r2SCAN+D3(BJ) run on ZrTi3Se8 (P2/m) finished: cell volume V = 272.9 Å³, number of formula units Z = 1, volume per atom = 22.74 Å³
SOGGA run on NbAlCo₄ (#216) finished: cell volume V (Z = 4) = 280.0 Å³
SevenNet-0 (machine-learned potential) run on Hf2NbWC4 (C2/m) finished: cell volume V = 186.8 Å³, number of formula units Z = 2
PET-MAD-S 1.6 (machine-learned potential) run on Si2CGe (P3m1) finished: cell volume V = 60.50 Å³, number of formula units Z = 1
Stillinger-Weber (force field) run on wurtzite ZnTe (P63mc) finished: cell volume V (Z = 2) = 113.5 Å³
r2SCAN run on NbWTi2Si4 (Pmm2) finished: cell volume V (Z = 1) = 121.0 Å³, volume per atom = 15.12 Å³
HSE06 run on Cu₂MgBr₄ (#121) finished: cell volume V (Z = 2) = 384.2 Å³
r2SCAN run on TaIrSi (#62) finished: cell volume V (Z = 4) = 176.0 Å³
PET-OMAD-S (machine-learned potential) run on Mg₂Cd₂S₃Se (#65) finished: cell volume V (16 atoms) = 309.9 Å³, volume per atom = 19.37 Å³
PBEsol run on CrMo3Fe16Rh4 (P-43m) (remark: doubtful) finished: cell volume V = 279.6 Å³, number of atoms in the cell = 24
PBEsol run on Sc₅Bi₄Te (#139) finished: cell volume V = 517.4 Å³, number of atoms in the cell = 20
r2SCAN run on Os₄B₄H (#164) finished: cell volume V (9 atoms) = 84.96 Å³, volume per atom = 9.440 Å³
r2SCAN run on CsBaSr₂Mg₇Al₉N₁₆ (#1) finished: cell volume V (36 atoms) = 454.0 Å³
PBEsol run on CrNiGe (P63/mmc) (remark: not the ground state) finished: cell volume V (6 atoms) = 72.11 Å³
PBEsol run on Li3BiBrCl5 (P1) finished: cell volume V = 220.2 Å³, number of atoms in the cell = 10, volume per atom = 22.02 Å³
r2SCAN run on Mg₄LaGa₃ (#123) finished: cell volume V (Z = 1) = 180.3 Å³
PET-OMat-S (machine-learned potential) run on InMnVF₆ (#149) finished: cell volume V (9 atoms) = 159.2 Å³
r2SCAN+rVV10 run on NbMo₃Mn₃ (#187) finished: cell volume V = 101.4 Å³, number of atoms in the cell = 7
PBE run on LuTiNi₁₁ (#44) finished: cell volume V (26 atoms) = 316.2 Å³
SevenNet-0 (machine-learned potential) run on BaLaNi₂O₆ (#123) finished: cell volume V = 121.8 Å³, number of atoms in the cell = 10
r2SCAN run on Ca₂Ge₂Si (#12) finished: cell volume V (Z = 4) = 458.2 Å³
PBEsol run on In₅Te₃S₂ (#139) finished: cell volume V = 531.2 Å³, number of formula units Z = 2
r2SCAN run on C15 ScAl₂ finished: cell volume V (24 atoms) = 431.5 Å³
r2SCAN run on Bi2MgAlO6 (P21/c) finished: cell volume V = 227.6 Å³, number of formula units Z = 2
PBEsol run on LiWN₂ (#194) finished: cell volume V (Z = 2) = 75.76 Å³
r2SCAN+D3(BJ) run on MgSc5Ir4 (P4/mmm) finished: cell volume V = 179.9 Å³, number of atoms in the cell = 10
r2SCAN+rVV10 run on CrTeI (#156) finished: cell volume V (3 atoms) = 88.56 Å³, volume per atom = 29.52 Å³
LDA run on Nb₂VB₆ (#166) finished: cell volume V (hexagonal axes) = 230.3 Å³, number of atoms in the cell = 27
HSE06 run on Fe2P-type Pt2Ge (P-62m) finished: cell volume V (9 atoms) = 137.8 Å³, volume per atom = 15.31 Å³
r2SCAN run on LaMgNiGe₂ (#129) finished: cell volume V (10 atoms) = 196.0 Å³
r2SCAN+D3(BJ) run on Sn₂S₃Se (#8) finished: cell volume V = 572.5 Å³, number of atoms in the cell = 24
PBE run on 3C-silicon carbide (#216) finished: cell volume V (8 atoms) = 84.01 Å³